Q: What does PBEsol give for InGa6P7 (space group R3m, #160) (under 2 GPa pressure) (remark: doubtful)?
A: The low-frequency dielectric constant is 13.

Task: estimate the r2SCAN+rVV10 result for the Ba2Ag2Sn (11-3) surface (space group C2/c, #15).
Answer: E_vac − E_F 2.8 eV

Task: estimate the rVV10 result for diamond (carbon).
Answer: theoretical E_g (direct) 5.66 eV
As measured, it has a smallest direct gap of 7.3 eV (diamond, Γ25'v to Γ15c).

Q: What does r2SCAN give for MnCoGa2 (space group P4/mmm, #123)?
A: The mean net atomic charge of Mn from Bader analysis is 0.30 e, the mean net atomic charge of Co from Bader analysis is -0.35 e and the mean net atomic charge of Ga from Bader analysis is 0.02 e.

Task: estimate the r2SCAN+U result for Sr2HfVO6 (space group C2/m).
Answer: largest sphere-integrated spin magnetisation 0.77 Bohr magnetons

Task: estimate the r2SCAN+rVV10 result for Ag2PbHgCl6 (space group R3).
Answer: mean net atomic charge of Ag from Bader analysis 0.62 e, mean net atomic charge of Pb from Bader analysis 1.34 e, mean net atomic charge of Hg from Bader analysis 0.96 e and mean net atomic charge of Cl from Bader analysis -0.59 e

Task: estimate the r2SCAN result for Hf3O3N2 (space group Cmcm, #63) (300 K).
Answer: 50% thermal conductivity accumulation frequency at 100 nm grain size 88 cm⁻¹ and 90% thermal conductivity accumulation frequency at 100 nm grain size 221 cm⁻¹

Q: What does r2SCAN+U give for Ca2VO3 (space group C2/m, #12)?
A: The shear modulus μ is 91 GPa and the Young's modulus is 222 GPa.

Q: What does HSE06 give for the (110) surface of B2SeS2 (space group I41md) (ending in BS over Se, from the bulk band edges)?
A: The surface EA is 3.0 eV.

Q: What does phonons alone in PBEsol, at 300 K give for TiNb2C3 (space group P-3m1)?
A: The electron mean free path λ (300 K) is 5.3 nm.

Q: What does r2SCAN+rVV10 give for Ag3CuIn4Te8 (space group P-4, #81) (300 K)?
A: The lattice thermal conductivity κ_L is 1.7 W/(m K), the monoisotopic lattice thermal conductivity is 1.7 W/(m K), the lattice thermal conductivity including grain-boundary scattering (100 nm grains) is 0.96 W/(m K), the phonon thermal diffusivity D_ph is 1.3 mm²/s, the heat capacity at constant volume (C_v) is 1.24 MJ/(m³ K) and the heat-capacity-weighted anharmonic linewidth-to-frequency ratio in percent is 3.7.

Q: What does r2SCAN give for MnPd5In4 (space group P4/mmm, #123)?
A: The ρλ figure of merit along the worst transport axis is 13.4 ×10⁻¹⁶ Ω m² and the spin polarization of the current is 17 %.

Q: What does r2SCAN give for Au2PdGa (space group P4/mmm, #123)?
A: The real part ε_1 of the complex permittivity for 633 nm light is -4.2 and the ε_2 at 633 nm is 20.

Q: What does r2SCAN give for SrCaPt2Ga2 (space group P-3m1)?
A: The ρλ figure of merit along the worst transport axis is 29.9 ×10⁻¹⁶ Ω m².

Q: What does r2SCAN with HSE06's shift give for amorphous TaAlTiOx (Ta:Al:Ti = 52:28:20) (remark: a learned potential made the glass)?
A: The theoretical Tauc gap energy E_T is 4.382 eV and the n (λ = 633 nm) is 2.046.

Task: estimate the r2SCAN+rVV10 result for pilsenite (Bi4Te3) (space group R-3m).
Answer: number of electrons in occupied 6s states per Bi atom 1.9, bismuth 6s band centre (filled states only, Fermi level at zero) -11.12 eV, number of electrons in occupied 6p states per Bi atom 2.9, bismuth 6p band centre (filled states only, Fermi level at zero) -3.21 eV, number of electrons in occupied 5s states per Te atom 1.9 and tellurium 5s band centre (filled states only, Fermi level at zero) -11.55 eV